Ra5TeS4 (#12) by r2SCAN+rVV10 => unit cell volume 755.4 Å³, number of formula units Z 2, volume per atom 37.77 Å³
Pb4SnS4Se (I4mm) by PBEsol => unit cell volume 514.5 Å³, number of formula units Z 2
AcSeBr (P21/c) by r2SCAN+rVV10 => cell volume V (Z = 4) 427.2 Å³
Ir5Cu (#123) by r2SCAN => conventional cell volume 83.46 Å³, number of formula units Z 1
Au4SnSb (#123) by r2SCAN => cell volume (6 atoms) 122.1 Å³
Ga4AlN3Sb2 (R3m) by LDA => volume of the conventional unit cell (hexagonal axes, 30 atoms) 478.9 Å³
InGaSb2 (#216) by PET-MAD-S 1.6 (machine-learned potential) => cell volume 2049 Å³, number of formula units Z 16, volume per atom 32.01 Å³
Hg3Zn2Te5 (#166) by PET-OMAD-S (machine-learned potential) => volume of the conventional unit cell (hexagonal axes, 30 atoms) 758.4 Å³
Ca2MgTe3 (#164) by r2SCAN+D4 => cell volume 179.7 Å³, number of formula units Z 1
C-type lutetium disilicate by LDA => unit cell volume 269.8 Å³, number of atoms in the cell 22
CsNaB2Cl8 (#147) by r2SCAN+rVV10 => cell volume V 293.3 Å³, number of formula units Z 1
C2H2Cl4 (#14) by r2SCAN+D3(BJ) => unit cell volume 277.4 Å³, number of formula units Z 2
Ca2Cu7Al12 (#147) by r2SCAN => unit cell volume (Z = 1) 340.4 Å³
MoNiP2 (P63/mmc) by r2SCAN => unit-cell volume (Z = 2) 109.8 Å³
ZrTiV2Si2 (#99) by revTPSS => unit cell volume (6 atoms) 90.92 Å³
rock-salt strontium monotelluride by PBEsol => cell volume (8 atoms) 288.4 Å³